Calculated properties

V5Rh6Ga (Immm) by DFT (r2SCAN) => largest spin moment within a sphere 1.11 μB
HfRh5Ni2 (I4/mmm, tetragonal) by DFT (r2SCAN) => density of states within about 0.2 eV of the Fermi level 1.261 states/eV per atom
BaYCuCoO5 (P4mm, tetragonal), absolute temperature 300 K by r2SCAN+U => lattice thermal conductivity 4.9 W/(m K), isotopically pure lattice thermal conductivity 4.9 W/(m K), lattice thermal conductivity in 100 nm grains 3.6 W/(m K), lattice thermal diffusivity 1.8 mm²/s, isochoric heat capacity 2.71 MJ/(m³ K), heat capacity weighted anharmonic linewidth percent of frequency 2.8
Mg3RhIr2Ga3 (P-62m) by DFT (r2SCAN) => field gradient Vzz (Ga) 9.19 ×10²¹ V/m², field gradient's asymmetry (Ga) 0.36, quadrupole coupling size (Ga) 38.0 MHz, highest NQR line (Ga) 19.4 MHz
La4CoCd (F-43m, cubic) by DFT (r2SCAN) => electrons outside the atoms per formula unit 0.13
Fe3Pb (P4mm, tetragonal) by MACE-MPA-0 (machine-learned potential) (remark: not the ground state; doubtful) => bulk modulus 137 GPa
ScNi9Sb2 (P4/mmm, tetragonal) by DFT (r2SCAN) => interband ε2 (3 eV) 11, interband ε2 (5 eV) 8.2
KNpTeSe (R3m, rhombohedral) by r2SCAN+rVV10 => magnetic moment 1.00 μB/atom
Sc2S3 (P-1, triclinic), Zn(Sc) center, Wyckoff position 2i (0.33, 0.33, 0), at the chemical potential limit that most favours the defect by r2SCAN with HSE06 band edges (remark: further charges may be stable) => formation energy with Fermi level at valence band top (charge +1) 1.62 eV, formation energy with Fermi level at valence band top (charge -1) 2.10 eV
Ta3B2(100) contact on CdTe(110) by r2SCAN+rVV10 with HSE06 band edges (remark: this method failed a lab check: a barrier's change between two metals on one substrate) => electron barrier 0.34 eV, hole barrier 0.95 eV
defect chalcopyrite CdGa2Te4, hole transport by r2SCAN with spin–orbit coupling => highest power factor over relaxation time (300 K) 6.2 ×10¹⁰ W/(m K² s), highest power factor over relaxation time (600 K) 20 ×10¹⁰ W/(m K² s), highest power factor over relaxation time (900 K) 36 ×10¹⁰ W/(m K² s)
Cu9Ga2Ge (P4/mmm, tetragonal) by DFT (r2SCAN) => nearest neighbours (Cu–Cu) 2.58 Å, nearest neighbours (Cu–Ga) 2.58 Å, nearest neighbours (Cu–Ge) 2.59 Å
Nd2W2O7(TeO3)2 (P-1) by DFT (r2SCAN) => bulk modulus 72 GPa
Co7Ni2Ir (C2/m, monoclinic) by DFT (r2SCAN) => mean Bader charge (Co) 0.14 e, mean Bader charge (Ni) -0.15 e, mean Bader charge (Ir) -0.66 e
NiAu (P4/nmm), at 2 GPa by EAM (force field) (remark: doubtful: it relaxed to a cell whose proportions differ from the given one's by over 8%) => lowest optical phonon at the zone centre (negative if imaginary) 79.31 cm⁻¹
orthorhombic PtSi, dilute Al dopant by DFT (r2SCAN) (remark: it replaces Si; with a chemical potential of -0.44 eV for the replaced atom) => heat of solution from its element -1.55 eV